Simulation summary

At the DFT (r2SCAN) level, PbK2I4 (C2/m) (on the lattice of Rb2PbI4) shows a lowest zone-centre optic mode frequency (negative when imaginary) of 32.19 cm^-1.
According to r²SCAN+rVV10, CuAs2F8 (C2/m) has an As–F nearest-neighbor distance of 1.77 angstrom and a Cu–F nearest-neighbor distance of 1.80 angstrom.
At the DFT (r2SCAN) level, Al7Ag12Sc2 (P-3) shows an electronic DOS at the Fermi energy of 0.35 per eV per atom.
At the DFT (PBEsol) level, the point defect Mo(Ir) (12-fold site) in Ir3Si (I4/mcm) (1 in 24) shows a mean density of states in a window of roughly ±0.4 eV centred on EF of 0.623 states/eV per atom.
According to r²SCAN+rVV10, C2/m TiO(20-1) on P4/mmm BaNb4O6(001) has an interface separation energy of 2.85 J m-2, a shortest distance across the interface of 2.04 angstrom and a contact potential of -0.32 eV.
At the DFT (r2SCAN) level, La5O2NS4 (C2/m) (at 300 K) shows a κL along a of 2.9 W/(m K), a lattice thermal conductivity along the b axis of 4.4 W/(m K) and a lattice thermal conductivity along the c axis of 1.9 W/(m K).
At the DFT (r2SCAN) level, Ba3CaPdO6 (R-3c) shows an elastic tensor component C11 of 167 GPa, an elastic tensor component C12 of 73.3 GPa, an elastic tensor component C13 of 58.6 GPa, an elastic tensor component C33 of 206 GPa, an elastic tensor component C44 of 50.8 GPa and an elastic tensor component C14 of 2.7 GPa.
At the DFT (r2SCAN) level, In3PtY3Ge2 (P-62m) shows a resistivity–mean free path product along the worst axis of 25.0 ×10⁻¹⁶ Ω m².